DFT results

Q: What does r2SCAN with HSE06 band edges give for ZrPd3 on Si(111) (remark: this method failed its lab check)?
A: The E_c − E_F at the interface is 0.70 eV and the E_F − E_v at the interface is 0.42 eV.

Q: What does r2SCAN with HSE06 band edges give for a vacancy on the Te sublattice in monoclinic Zn₂MoO₇Te [P2₁] (remark: further charges may be stable)?
A: The ZPL (h⁺ capture at q = -2) is 2.64 eV, the Franck–Condon relaxation energy on hole trapping by the -2 charge state is 1.10 eV, the mean energy of the phonons coupled to hole capture by a centre of charge -2 is 39 meV, the Huang–Rhys factor (lower bound) for hole capture in the -2 charge state is 28.3, the classical barrier for nonradiative hole capture in charge state -2 is 0.55 eV and the PL band maximum ħω_max for radiative capture of a VBM hole in charge state -2 is 1.55 eV.

Task: estimate the r2SCAN+rVV10 with HSE06 band edges result for a Pnma Sb₂S₃(100)/F4̄3m BP(110) heterostructure.
Answer: VBM of Sb₂S₃ relative to BP -0.03 eV and CBM of Sb₂S₃ relative to BP -0.19 eV

Task: estimate the r²SCAN result for tetragonal Rh₄NiSc₅ [P4/mmm].
Answer: C11 228 GPa, C12 84.4 GPa, C13 117 GPa, C33 190 GPa, C44 56.6 GPa and C66 55.3 GPa

Q: What does r²SCAN give for Sr2ScAlO5 [Cmc21]?
A: The average on-site force constant of Sr is 135 N/m, the average on-site force constant of Sc is 278 N/m, the average on-site force constant of Al is 404 N/m and the average on-site force constant of O is 186 N/m.

Task: estimate the SevenNet-0 (machine-learned potential) result for tetragonal GaZn₂Sc₃ [P4/mmm].
Answer: lowest Γ-point phonon frequency excluding acoustic modes (imaginary reported as negative) 73.19 1/cm

Task: estimate the r2SCAN+U+rVV10 result for Mn2F7 [C2/c].
Answer: E_f -2.51 eV/atom

Q: What does r2SCAN+rVV10 give for Ca3GeSe4 [Pmm2]?
A: The bandgap pressure coefficient α_P is -37.0 meV/GPa, the calculated band-gap deformation potential dE_g/d ln V is 1.91 eV, the calculated slope of the minimum direct gap vs. ln(V/V_0) is 1.88 eV and the hydrostatic bulk modulus is 51.7 GPa.

Task: estimate the r2SCAN+rVV10 result for tetragonal NbOCl₃ (niobium oxytrichloride) [P4̄2₁m] (at T = 300 K).
Answer: 50% quantile of the κ_L-weighted phonon frequency distribution for a 100 nm grain size 200 1/cm and 90% quantile of the κ_L-weighted phonon frequency distribution for a 100 nm grain size 820 1/cm

Q: What does r2SCAN+rVV10 give for orthorhombic BiSr₃P [Pnma] (at T = 600 K)?
A: The 50% quantile of the κ_L-weighted phonon frequency distribution for a 100 nm grain size is 52 1/cm and the 90% quantile of the κ_L-weighted phonon frequency distribution for a 100 nm grain size is 153 1/cm.

Task: estimate the r²SCAN result for orthorhombic AgPd₁₄Ge [Amm2].
Answer: number of 4p electrons per germanium atom in filled states 2.6 and DOS-weighted average of E − E_F over occupied Ge 4p states -4.32 eV

Task: estimate the r²SCAN result for orthorhombic AlRu₆Sc₅ [Immm].
Answer: spectral width of the hyperbolic regime 0.00 eV and avg. Im ε_inter for λ from 800 to 2500 nm 42